Calculated properties

| Crystal | Space group | Theory | Result |
|---|---|---|---|
| orthorhombic InZr₃N₅ | Cmcm | r2SCAN | volume of the unit cell 446.0 Å³; number of atoms in the cell 36 |
| NiAs-type VP | P63/mmc | r2SCAN | volume of the unit cell 56.16 Å³; number of formula units Z 2 |
| trigonal SnGe₉Si₆ | P3m1 | PBE | volume of the unit cell 370.9 Å³; number of formula units Z 1 |
| triclinic BiNOF₆ | P1̄ | r2SCAN+rVV10 | volume of the unit cell (Z = 2) 255.1 Å³; volume per atom 14.17 Å³ |
| trigonal germanium nitride | P31c | PET-OMAD-S (machine-learned potential) | volume of the unit cell 348.4 Å³; number of atoms in the cell 28 |
| orthorhombic Sr₃Mn₂O₈ | Imm2 | r2SCAN+U | volume of the unit cell 369.5 Å³; number of formula units Z 2 |
| hexagonal Ta₃B₂S | P6₃/mmc | r2SCAN | volume of the unit cell (Z = 2) 160.2 Å³; volume per atom 13.35 Å³ |
| orthorhombic La₃AsS₆ | Cmc2₁ | r2SCAN+rVV10 | volume of the unit cell 1082 Å³; number of atoms in the cell 40; volume per atom 27.04 Å³ |
| orthorhombic KTaTeO₆ | Imma | r2SCANh | volume of the unit cell 535.7 Å³; number of formula units Z 4 |
| orthorhombic W₃MoC₄ | Imm2 | PET-OMat-S (machine-learned potential) | volume of the unit cell 168.6 Å³; number of formula units Z 2 |
| cubic TaRuAs | F4̄3m | PBEsol | volume of the unit cell 206.5 Å³; number of formula units Z 4; volume per atom 17.21 Å³ |
| cubic CaLa₁₂Ni₆ | Im3̄ | r2SCAN | volume of the unit cell 1126 Å³; number of formula units Z 2 |
| orthorhombic La₅Co₆ | Cmmm | r2SCAN | volume of the unit cell (22 atoms) 513.5 Å³ |
| tetragonal Mo₅WCo₂ | P4̄m2 | EAM (force field) | volume of the unit cell 122.7 Å³; number of formula units Z 1 |
| trigonal Mg₂Zn₂S₃Te | P3m1 | SCAN+rVV10 | volume of the unit cell (8 atoms) 183.8 Å³; volume per atom 22.97 Å³ |
| tetragonal nickel digermanide | I4/mmm | PBEsol | volume of the unit cell 87.39 Å³; number of formula units Z 2 |